Within r²SCAN+rVV10, C12H12CuN10O6 (space group #2) is found to have a stiffness coefficient c11 of 20.1 GPa, a stiffness coefficient c12 of 13.2 GPa, a stiffness coefficient c13 of 14.2 GPa, a stiffness coefficient c22 of 29.3 GPa, a stiffness coefficient c23 of 9.3 GPa and a stiffness coefficient c33 of 27.8 GPa.

Within r2SCAN, Co2Si-type distrontium germanide is found to have a stiffness coefficient c44 of 15.3 GPa, a stiffness coefficient c55 of 17.0 GPa and a stiffness coefficient c66 of 26.8 GPa.